According to PET-OMAD-S (machine-learned potential), NaLaRuH6 [F-43m, no. 216] has a softest optical mode frequency at q = 0 (negative if unstable) of 129.9 cm-1. According to HISS, Zn2Cu [P4/nmm, no. 129] has a softest optical mode frequency at q = 0 (negative if unstable) of 82.77 cm-1. According to HSE06, TiIr5 [Cmmm] has a softest optical mode frequency at q = 0 (negative if unstable) of 106.0 cm-1. According to PBEsol, MgBe3S2Te2 [Amm2] has a softest optical mode frequency at q = 0 (negative if unstable) of 54.06 cm-1. At the r2SCAN+D3(BJ) level, HfSSe [P3m1, no. 156] (-1.6% biaxial strain in the (0001) plane) shows a softest optical mode frequency at q = 0 (negative if unstable) of 18.54 cm-1. According to MACE-MPA-0 (machine-learned potential), GeSi7C2 [R3m, no. 160] (at 6 GPa) has a softest optical mode frequency at q = 0 (negative if unstable) of 59.50 cm-1. According to PET-OMAD-S (machine-learned potential), Sn3HgS4 [P-43m, no. 215] has a softest optical mode frequency at q = 0 (negative if unstable) of -90.42 cm-1. According to EAM (force field), Ni5Cu [P4/mmm, no. 123] (on the lattice of Ni5Ag) has a softest optical mode frequency at q = 0 (negative if unstable) of 77.84 cm-1. According to PBEsol, TiSiC2 [Pmn2_1, no. 31] has a softest optical mode frequency at q = 0 (negative if unstable) of 167.2 cm-1. According to SevenNet-0 (machine-learned potential), FeNiPt6 [I4/mmm] has a softest optical mode frequency at q = 0 (negative if unstable) of 35.54 cm-1. According to PBEsol, CaZr4Zn5 [P4/mmm, no. 123] has a softest optical mode frequency at q = 0 (negative if unstable) of 53.02 cm-1. According to SevenNet-0 (machine-learned potential), RbReCl6 [R-3] (+0.5% biaxial strain in the (10-10) plane) has a softest optical mode frequency at q = 0 (negative if unstable) of 24.63 cm-1. According to r2SCAN+D3(BJ), Al2Te3 [Cc] (at 2 GPa) has a softest optical mode frequency at q = 0 (negative if unstable) of 45.71 cm-1, a relative permittivity εr (electronic contribution, averaged over directions) of 7.673 and a static refractive index n(0) averaged over directions of 2.770. According to MACE-MPA-0 (machine-learned potential), Mg2HfS3O [Cm, no. 8] has a softest optical mode frequency at q = 0 (negative if unstable) of 86.58 cm-1. At the MACE-MPA-0 (machine-learned potential) level, TaNb3As2P2 [Cm, no. 8] (-1.2% biaxial strain in the (001) plane) shows a softest optical mode frequency at q = 0 (negative if unstable) of 111.0 cm-1. According to PBEsol, LiSc2TaO6 [P2_1/c, no. 14] has a softest optical mode frequency at q = 0 (negative if unstable) of 37.79 cm-1, a relative permittivity εr (electronic contribution, averaged over directions) of 4.815 and a static refractive index n(0) averaged over directions of 2.194. According to PBEsol, La2Au3Ga [Pmm2] (on the lattice of Sr2Au3Ga) has a softest optical mode frequency at q = 0 (negative if unstable) of 45.95 cm-1. According to HSE06, Ga3BN3As [P3m1, no. 156] has a softest optical mode frequency at q = 0 (negative if unstable) of 50.01 cm-1. According to PET-OMat-S (machine-learned potential), Ca2Os2Ge2C [C2/m] (on the lattice of Ca2Fe2Ge2C) has a softest optical mode frequency at q = 0 (negative if unstable) of 115.6 cm-1. At the PBEsol level, VIrPb [F-43m] shows a softest optical mode frequency at q = 0 (negative if unstable) of 167.7 cm-1 and an optical anisotropy Δn (ne − no) of 0.000. According to PBEsol, CdZn4Te5 [P3m1, no. 156] (+1% biaxial strain in the (0001) plane) has a softest optical mode frequency at q = 0 (negative if unstable) of 15.31 cm-1. At the PET-OMat-S (machine-learned potential) level, L12 Ni3Co [Pm-3m] (+2.4% biaxial strain in the (001) plane) shows a softest optical mode frequency at q = 0 (negative if unstable) of 171.9 cm-1. According to r2SCAN, Pb2CaSbBr2Cl [P4/mmm, no. 123] has a softest optical mode frequency at q = 0 (negative if unstable) of 21.32 cm-1. At the PET-MAD-S 1.6 (machine-learned potential) level, RbBr2 [C2/m, no. 12] shows a softest optical mode frequency at q = 0 (negative if unstable) of 27.18 cm-1.